Computed values

Within r2SCAN shifted to the HSE06 gap, Sr2ZnZrS5 (Cmc2_1) is found to have a refractive index extrapolated to infinite wavelength of 2.46, a high-frequency relative permittivity of 6.04, an index of refraction at 589 nm of 2.68, a zero-frequency electronic birefringence Δn(0) of 0.125, an optical anisotropy Δn (589 nm) of 0.173 and a photon energy at which the direct absorption coefficient reaches 1 μm⁻¹ of 2.19 eV.

Within HSE06, a defect pair of an Al-on-Ti substitution and a Mg-on-Ti substitution in rutile TiO2 (P4_2/mnm) (remark: sensitive to the host's soft mode) is found to have an E_bind (Fermi level in the middle of the gap, > 0 is attractive) of 0.11 eV, an E_bind (Fermi level at the host's own trapped electron's level, > 0 is attractive) of 0.11 eV and an E_bind (neutral defects, > 0 is attractive) of 0.71 eV.

Ba2LaInTe5 (Cmc2_1) was studied in r2SCAN+rVV10, where its closest In–Te contact distance equals 2.74 angstrom, its closest La–Te contact distance equals 3.13 angstrom and its closest Ba–Te contact distance equals 3.47 angstrom.

Within PBEsol + spin-orbit coupling, Zr3PtCu2Al3 (P-62m) is found to have an intraband plasma frequency Ωp of 2.3 eV, an rms electron speed at EF of 0.27 ×10⁶ m/s, a total density of states at EF (spin up + spin down) of 0.47 per eV per atom, an electron-phonon coupling strength of 0.26, a transport e-ph coupling strength (λtr) of 0.27 and a median phonon energy weighted by α_tr²F(ω)/ω of 18 meV.

Within r2SCAN, RbPaO3 (Pm-3m) is found to have a convex hull distance ΔE_hull of 0.0 meV per atom, a cohesive energy of 6.49 eV/atom, a density ρ of 7.19 g/cm³ and a heat of formation with spin-orbit effects included of -3.377 eV/atom.

La2Pt3 (Cmce) was studied in r2SCAN, where its reflectivity at 450 nm equals 47 %, its reflectivity at 550 nm equals 47 %, its reflectivity at 633 nm equals 45 % and its reflectivity at 650 nm equals 45 %.

Within r2SCAN+U shifted to the HSE06 gap, VOF (P2_1) is found to have a refractive index extrapolated to infinite wavelength of 2.08, a high-frequency relative permittivity of 4.31, an index of refraction at 589 nm of 2.29, a zero-frequency electronic birefringence Δn(0) of 0.061, an optical anisotropy Δn (589 nm) of 0.106 and a photon energy at which the direct absorption coefficient reaches 1 μm⁻¹ of 2.33 eV.

The 237Np Mössbauer spectrum of BaNpTcO6 (P312) was studied in r2SCAN, where its chemical isomer shift of neptunium with respect to NpAl2 equals -55 mm/s.

SnTaNbO6 (Cm) was studied in r2SCAN+rVV10 (remark: has imaginary modes), where its most negative vibrational frequency of the lattice equals -123 cm⁻¹, its highest lattice vibrational frequency equals 873 cm⁻¹ and its highest LO phonon frequency at Γ equals 867 cm⁻¹.

Within r2SCAN, Nb3W2Mo2 (P-1) is found to have a tungsten electric field gradient (Vzz) of -4.16 ×10²¹ V/m², an asymmetry parameter η of the W EFG tensor of 0.80, a molybdenum electric field gradient (Vzz) of 2.50 ×10²¹ V/m², an asymmetry parameter η of the Mo EFG tensor of 0.62, a magnitude of the Mo quadrupole coupling constant of 1.33 MHz and a maximum molybdenum nuclear quadrupole resonance (NQR) frequency of 0.375 MHz.

Within r2SCAN, rock salt ScSe is found to have an electrical resistivity of a square nanowire 8 nm wide at 300 K (r2SCAN) of 62.6 μΩ cm.

BaCa4Zn2 (Cmmm) was studied in r2SCAN, where its average Bader volume of Ba equals 35.9 Å³, its average Bader volume of Ca equals 28.6 Å³ and its average Bader volume of Zn equals 47.7 Å³.

Within r2SCAN+rVV10 shifted to the HSE06 gap, TlF5 (Cm) is found to have a refractive index extrapolated to infinite wavelength of 1.62, a high-frequency relative permittivity of 2.63, an index of refraction at 589 nm of 1.65, a zero-frequency electronic birefringence Δn(0) of 0.190, an optical anisotropy Δn (589 nm) of 0.204 and a constringence of 34.

Ag2In2SnSb (P-4m2) was studied in HSE06, where its cell volume per atom equals 25.3 Å³ per atom.

Within HSE06, the (001) surface of Sr2ZnN2 (I4/mmm) (ending in Sr over N, from the bulk band edges) (remark: The ionisation energy lies outside the usual range, so it may be wrong) is found to have a surface electron affinity χ of 0.46 eV.

Mg3HgSe4 (P-43m) was studied in r2SCAN (remark: signs depend on the cell's orientation), where its SHG coefficient d14 equals 15.0 pm/V.

Li on Ca's site in CaInF5 (C2/c) (in the growth that favours it most) was studied in r2SCAN with HSE06 band edges (remark: further charges may be stable), where its E_f(q = +1, EF = E_VBM) equals 1.41 eV, its E_f(q = 0, EF = E_VBM) equals 0.88 eV and its E_f(q = -1, EF = E_VBM) equals 3.88 eV.

Ba2Ni3Si5 (Ibam) was studied in r2SCAN, where its imaginary dielectric function ε2 (interband only) at 3 eV equals 11 and its imaginary dielectric function ε2 (interband only) at 5 eV equals 8.6.

Sn6SSeTe4 (Cm) (on the lattice of Pb6SSeTe4) was studied in HISS+SOC, where its computed energy band gap equals 0.47 eV.

Within r2SCAN, CuAu-ordered GaAlN2 (temperature: 300) is found to have a largest principal value of the r2SCAN BTE lattice thermal conductivity tensor at 300 K of 158.58 W/(m·K), a direction-averaged phonon thermal conductivity of the isotopically pure crystal at 300 K from the Boltzmann transport equation with r2SCAN of 154.87 W/(m·K), a r2SCAN BTE 4ph share of heat-carrying phonon scattering at T = 300 K of 2.0 %, a phonon MFP at 50% of cumulative κL at 300 K from the Boltzmann transport equation with r2SCAN of 326.1 nm, a r2SCAN phonon thermal conductivity in the a direction at 300 K from Boltzmann transport theory of 158.58 W/(m·K) and a κph(300 K) parallel to b from the Peierls–Boltzmann equation at the r²SCAN level of 158.58 W/(m·K).

Within r2SCAN+rVV10, Fr2NaDyBr6 (Fm-3m) (remark: 4f levels left out) is found to have a computed energy band gap of 4.82 eV.

An O-on-F substitution in cubic BaF2 (in the growth that favours it most) was studied in r2SCAN with HSE06 band edges, where its E_f(q = +2, EF = E_VBM) equals -1.39 eV, its E_f(q = +1, EF = E_VBM) equals -0.64 eV, its E_f(q = 0, EF = E_VBM) equals 1.27 eV and its E_f(q = -1, EF = E_VBM) equals 5.73 eV.

Within r2SCAN, Tm3Mn3Ga2Si (P-62m) is found to have an elastic modulus c11 of 144 GPa, an elastic modulus c12 of 34.2 GPa, an elastic modulus c13 of 58.1 GPa, an elastic modulus c33 of 137 GPa and an elastic modulus c44 of 82.6 GPa.

Within r2SCAN, the (001) surface of Sr2IrO4 (I41/acd) (ending in O over Sr) is found to have a vertical relaxation of surface oxygen (negative towards the centre of the slab) of -0.01 angstrom.

Within r2SCAN + spin-orbit coupling, p-type carriers in Sr-hardystonite (Sr2ZnSi2O7) is found to have a Seebeck coefficient at 600 K and a carrier concentration of 1e+18 cm⁻³ of 694 μV/K, a Seebeck coefficient at 600 K and a carrier concentration of 1e+19 cm⁻³ of 495 μV/K, a Seebeck coefficient at 600 K and a carrier concentration of 1e+20 cm⁻³ of 299 μV/K and a Seebeck coefficient at 600 K and a carrier concentration of 1e+21 cm⁻³ of 119 μV/K.

Within PBEsol, FeCo2PdN (P4/mmm) is found to have a bulk modulus K of 237 GPa.

Within r2SCAN+rVV10, Pnma NdGaO3(110) on Pnnm FeP2(010) is found to have a W_sep of 1.60 J m⁻², a minimum atom–atom distance between film and substrate of 1.58 angstrom and an interfacial dipole of -1.32 eV.

lithium iodide (110) [Fm-3m]/copper indium sulfide (101) [I-42d] was studied in r2SCAN+rVV10 with HSE06 band edges, where its valence-band offset (film minus the substrate) equals -1.39 eV and its conduction-band offset (film minus the substrate) equals 2.38 eV.

Within r2SCAN, K3GaO3 (C2/m) is found to have a me* at 13° from [101] of 0.42 m_0, an electron effective mass along the b axis of 0.44 m_0 and a me* at 7° from [10−1] of 0.49 m_0.

K4TeSe (P4/mmm) was studied in r2SCAN, where its lowest optical phonon frequency at Γ (imaginary shown as negative) equals 66.02 cm⁻¹.

Within r2SCAN, Co3Al3Si4 (Im-3m) is found to have a rigidity modulus of 62 GPa and an elastic modulus (E) of 166 GPa.

Within PBEsol+D3(BJ), Ag2SnTe3 (010) (Fdd2) (13.5 Å film) is found to have a surface ionization potential (IP) of 4.91 eV.